First-principles data

crystal	symmetry	method	remark	result
AgCO2F2	P2_1/c	DFT (r2SCAN)	-	unit cell volume 164.2 Å³; number of formula units Z 2
Mg3Ga	Pm-3m	DFT (r2SCAN)	-	unit cell volume (4 atoms) 79.81 Å³
cubic tungsten carbide	-	DFT (r2SCAN)	-	unit cell volume 83.18 Å³; number of atoms in the cell 8
SnO (tin monoxide)	Cmce	r2SCAN+rVV10	-	unit cell volume (16 atoms) 282.6 Å³
SrCa2P2	P-3m1	PET-OMAD-S+D3(BJ) (machine-learned potential)	-	unit cell volume (Z = 1) 131.5 Å³
YNi2Si2	I4/mmm	DFT (PBEsol)	-	unit cell volume 145.4 Å³; number of formula units Z 2; volume per atom 14.54 Å³
CdGeO3 (cadmium metagermanate)	R32	DFT (r2SCAN)	-	unit cell volume (hexagonal axes, Z = 9) 1043 Å³; volume per atom 23.18 Å³
CsCu2I3	Cmcm	PET-OMat-S (machine-learned potential)	-	unit cell volume 911.5 Å³; number of formula units Z 4; volume per atom 37.98 Å³
GdB2C	R-3m	DFT (r2SCAN)	-	unit cell volume (hexagonal axes, Z = 9) 416.5 Å³
Sc4SeS3	Pm-3m	DFT (PBEsol)	-	unit cell volume 141.5 Å³; number of formula units Z 1
RaMgBiH	P3m1	DFT (r2SCAN)	-	unit cell volume (4 atoms) 113.9 Å³; volume per atom 28.47 Å³
PtPo7O16	C2	DFT (r2SCAN)	-	unit cell volume 1348 Å³; number of formula units Z 4
Na4AlNH4	Cmc2_1	r2SCAN+rVV10	-	unit cell volume 2066 Å³; number of formula units Z 16
Ti2VTeSe4	P-1	r2SCAN+rVV10	-	unit cell volume (48 atoms) 1035 Å³
Cu2AlBC2	P-6m2	DFT (PBEsol)	-	unit cell volume (Z = 1) 59.42 Å³; volume per atom 9.903 Å³
NaBi3	Pm-3m	r2SCAN+rVV10	-	unit cell volume 117.8 Å³; number of formula units Z 1; volume per atom 29.46 Å³
Ca (calcium)	P4_132	DFT (r2SCAN)	-	unit cell volume 884.0 Å³; number of atoms in the cell 20
ZrMoN2	R-3m	DFT (PBEsol)	-	unit cell volume (hexagonal axes, Z = 3) 129.3 Å³; volume per atom 10.77 Å³
Sr2BiTaO6	R-3	SevenNet-0 (machine-learned potential)	-	unit cell volume (hexagonal axes, Z = 3) 457.4 Å³
Sc3Sb2Te	C2/c	DFT (PBEsol)	doubtful: it relaxed to a cell whose proportions differ from the given one's by over 8%	unit cell volume 588.0 Å³; number of atoms in the cell 24
InS	I4/mcm	DFT (PBEsol)	-	unit cell volume 386.5 Å³; number of atoms in the cell 16; volume per atom 24.15 Å³
ScInGaAlSe6	R3	hybrid DFT (HSE06)	-	unit cell volume (hexagonal axes, 30 atoms) 730.6 Å³; volume per atom 24.35 Å³
CsBaFe2Cl8	C2/m	r2SCAN+U+rVV10	-	unit cell volume 751.9 Å³; number of formula units Z 2
ordered Mg0.25Zn0.75Cl2	Immm	PET-MAD-S 1.6+D3(BJ) (machine-learned potential)	-	unit cell volume 499.7 Å³; number of atoms in the cell 24; volume per atom 20.82 Å³
Pb2Bi	P-3m1	optB86b-vdW	-	unit cell volume 184.9 Å³; number of formula units Z 2
SrNiSi	P4/nmm	HSE12s	-	unit cell volume 144.2 Å³; number of atoms in the cell 6
SrBO3	P1	MACE-MPA-0 (machine-learned potential)	-	unit cell volume (Z = 2) 143.2 Å³
Ca2Zn3Ga4Al	P-4m2	DFT (r2SCAN)	-	unit cell volume (10 atoms) 188.6 Å³; volume per atom 18.86 Å³
NaLaV2O5F	Pmma	DFT (r2SCAN)	-	unit cell volume 228.6 Å³; number of formula units Z 2; volume per atom 11.43 Å³
Si3C2Sn	P3m1	r2SCAN+D3(BJ)-ATM+SOC	-	unit cell volume 181.5 Å³; number of formula units Z 2
BaAg2Sn2	I4/mmm	r2SCAN-L	-	unit cell volume (10 atoms) 274.1 Å³
Hg2SeTe	Pmn21	PET-OMAD-S (machine-learned potential)	-	unit cell volume 252.9 Å³; number of formula units Z 2